{"formula": "Co2Ag", "sg": "I4/mcm", "xc": "EAM (force field)", "conventional cell volume [Å³]": 173.5, "number of atoms in the cell": 12}
{"formula": "RhTiGe", "sg": "#189", "xc": "PET-MAD-S 1.6 (machine-learned potential)", "conventional cell volume [Å³]": 135.6, "number of atoms in the cell": 9}
{"formula": "OsLiF₆", "sg": "#148", "xc": "r²SCAN", "conventional cell volume (hexagonal axes) [Å³]": 300.2, "number of atoms in the cell": 24, "volume per atom [Å³]": 12.51}
{"formula": "BiGa₂As", "sg": "#115", "xc": "r²SCAN+rVV10", "conventional cell volume [Å³]": 107.0, "number of atoms in the cell": 4}
{"formula": "Al₅P₃As₂", "sg": "#160", "xc": "GFN1-xTB (tight binding)", "conventional cell volume (hexagonal axes) [Å³]": 643.7, "number of formula units Z": 3}
{"formula": "Mo₂Sn₂S₃Te₅", "sg": "#6", "xc": "r²SCAN+D3(BJ)", "conventional cell volume [Å³]": 315.6, "number of atoms in the cell": 12}
{"formula": "nevskite (BiSe)", "xc": "r²SCAN+rVV10", "conventional cell volume (12 atoms) [Å³]": 361.6, "volume per atom [Å³]": 30.13}
{"formula": "Hf₃Li₂N₄", "sg": "#166", "xc": "GGA-PBEsol", "conventional cell volume (hexagonal axes) [Å³]": 283.2, "number of atoms in the cell": 27, "volume per atom [Å³]": 10.49}
{"formula": "TaNa₃Te₄", "sg": "#114", "xc": "GGA-PBE", "conventional cell volume (Z = 2) [Å³]": 529.4}
{"formula": "MoRe₂TaP₄", "sg": "#156", "xc": "optB86b-vdW", "conventional cell volume [Å³]": 117.4, "number of formula units Z": 1}
{"formula": "Hf₂ScCuBa₄O₉Se", "sg": "#129", "xc": "r²SCAN", "conventional cell volume [Å³]": 578.9, "number of formula units Z": 2}
{"formula": "half-Heusler RhHfAs", "sg": "#216", "xc": "PET-OMAD-S (machine-learned potential)", "conventional cell volume [Å³]": 217.3, "number of atoms in the cell": 12, "volume per atom [Å³]": 18.11}
{"formula": "ordered Ge₀.₇₅Si₀.₂₅", "sg": "#160", "xc": "r²SCAN", "conventional cell volume (hexagonal axes) [Å³]": 265.5, "number of atoms in the cell": 12, "volume per atom [Å³]": 22.13}
{"formula": "Ga₆GdNa", "sg": "#123", "xc": "r²SCAN+D3(BJ)", "conventional cell volume (8 atoms) [Å³]": 148.1, "volume per atom [Å³]": 18.51}
{"formula": "CoAs2", "sg": "Pa-3", "xc": "PET-OMat-S (machine-learned potential)", "conventional cell volume (Z = 4) [Å³]": 190.1}
{"formula": "SnNbSr₂O₆", "sg": "#123", "xc": "MACE-MPA-0 (machine-learned potential)", "conventional cell volume (Z = 1) [Å³]": 139.0}
{"formula": "Fe4GaGe", "sg": "P-62m", "xc": "r²SCAN", "conventional cell volume [Å³]": 277.2, "number of formula units Z": 3}
{"formula": "hcp Ru", "sg": "#194", "xc": "r²SCAN", "conventional cell volume (2 atoms) [Å³]": 26.98, "volume per atom [Å³]": 13.49}
{"formula": "Sn₂AuAg₅", "sg": "#38", "xc": "GGA-PBEsol", "conventional cell volume (Z = 2) [Å³]": 291.3}
{"formula": "YHI", "sg": "#166", "xc": "r²SCAN+rVV10", "conventional cell volume (hexagonal axes) [Å³]": 417.4, "number of formula units Z": 6}
{"formula": "AuPdO₂", "sg": "#194", "xc": "r²SCAN", "conventional cell volume (8 atoms) [Å³]": 114.8, "volume per atom [Å³]": 14.35}
{"formula": "CdZnPt₄Sc₂", "sg": "#65", "xc": "HISS", "conventional cell volume [Å³]": 259.8, "number of formula units Z": 2, "volume per atom [Å³]": 16.24}
{"formula": "Li₂SiF₆", "sg": "#136", "xc": "GGA-PBE", "conventional cell volume (18 atoms) [Å³]": 181.8}
{"formula": "AlFe₆Si₅", "sg": "#71", "xc": "r²SCAN", "conventional cell volume (24 atoms) [Å³]": 246.7, "volume per atom [Å³]": 10.28}